When CaNiSnN2 [Pm] is calculated with r2SCAN, the unit-cell volume is 1013 Å³ and the number of formula units Z is 16.
We ran HSE06 on Nb4VMo [P-3m1] and found that its volume of the unit cell is 99.86 Å³ and its number of atoms in the cell is 6.
When RuAcO3 [#221] is calculated with r2SCAN, the unit cell volume is 64.65 Å³, the number of formula units Z is 1 and the volume per atom is 12.93 Å³.
When TiOS [#115] is calculated with LDA, the unit cell volume (Z = 2) is 98.47 Å³.
When Bi2Ti2O7 [P32] is calculated with r²SCANh, the conventional cell volume is 852.7 Å³ and the number of atoms in the cell is 66.
We ran r²SCANh on Ag3La12TlGe4S28 [#143] and found that its volume of the conventional unit cell is 1129 Å³, its number of formula units Z is 1 and its volume per atom is 23.53 Å³.
We ran PBEsol on Ag2AlAsS4 [P1] and found that its cell volume is 167.2 Å³ and its number of formula units Z is 1.
We ran MACE-MPA-0 (machine-learned potential) on CuV2 [#69] and found that its cell volume is 153.9 Å³ and its number of atoms in the cell is 12.
When In6PBi4Sb [#156] is calculated with PBEsol, the unit cell volume is 421.3 Å³ and the number of atoms in the cell is 12.
We ran PET-OMat-S (machine-learned potential) on rock-salt YN and found that its volume of the unit cell is 117.9 Å³ and its number of atoms in the cell is 8.
When NaInS2 [R-3m] is calculated with PBEsol, the cell volume V (hexagonal axes, 12 atoms) is 248.8 Å³ and the volume per atom is 20.73 Å³.
We ran BLYP on CSi3Ge4 [#160] and found that its conventional cell volume (hexagonal axes, 24 atoms) is 499.5 Å³.
When Al16SiAs15 [I-43m] is calculated with r2SCAN, the unit cell volume (64 atoms) is 1468 Å³ and the volume per atom is 22.94 Å³.
We ran r2SCAN on GdK2Br5 [#62] and found that its unit cell volume (Z = 4) is 1017 Å³.
We ran PBE+U on MnNa2O3 [#12] and found that its unit-cell volume (24 atoms) is 261.4 Å³.
We ran r2SCAN on Ru2GaGe [Fm-3m] and found that its unit cell volume is 215.8 Å³ and its number of atoms in the cell is 16.
When orthorhombic Co2P is calculated with r²SCAN+rVV10, the unit cell volume (12 atoms) is 126.4 Å³.
We ran PET-OMat-S (machine-learned potential) on Zr4P3O [#65] and found that its conventional cell volume is 271.9 Å³ and its number of atoms in the cell is 16.
When AlGaO3 [#161] is calculated with MACE-MPA-0 (machine-learned potential), the unit cell volume (hexagonal axes) is 279.4 Å³ and the number of formula units Z is 6.
We ran LDA on alpha-NiS [P63/mmc] and found that its volume of the unit cell is 49.98 Å³ and its number of formula units Z is 2.
When Al2BP2As [P3m1] is calculated with PBEsol, the conventional cell volume is 109.2 Å³ and the number of formula units Z is 1.
We ran r2SCAN on PdPbSb [P213] and found that its unit cell volume (Z = 4) is 296.8 Å³ and its volume per atom is 24.73 Å³.
We ran PET-MAD-S 1.6+D3(BJ) (machine-learned potential) on Hf3Si3N8 [#166] and found that its unit cell volume (hexagonal axes) is 444.7 Å³ and its number of formula units Z is 3.
When TlMg10As [#38] is calculated with PBEsol, the volume of the unit cell (24 atoms) is 527.7 Å³.
We ran r²SCAN+rVV10 on CrMg5As4 [#24] and found that its cell volume V is 1838 Å³, its number of formula units Z is 8 and its volume per atom is 22.97 Å³.
We ran r²SCAN+rVV10 on RhTl4SbCl12 [#123] and found that its unit cell volume (18 atoms) is 465.5 Å³.
We ran PBEsol on GaEuO3 [#12] and found that its cell volume V is 274.7 Å³ and its number of atoms in the cell is 20.
We ran PET-OMAD-S (machine-learned potential) on Ga5P2As2Sb [#119] and found that its cell volume is 453.4 Å³ and its number of formula units Z is 2.
We ran MACE-MPA-0 (machine-learned potential) on CdSr2O2I2 [#12] and found that its unit-cell volume (Z = 2) is 376.4 Å³.
We ran MACE-MPA-0 (machine-learned potential) on MgY2GeO6 [P4/mmm] and found that its volume of the unit cell is 111.4 Å³, its number of formula units Z is 1 and its volume per atom is 11.14 Å³.
When BiTlSe2 [#166] is calculated with r²SCAN+rVV10, the cell volume (hexagonal axes) is 354.6 Å³, the number of formula units Z is 3 and the volume per atom is 29.55 Å³.
When YCuGa2 [Cmcm] is calculated with r2SCAN, the unit cell volume (Z = 4) is 281.3 Å³.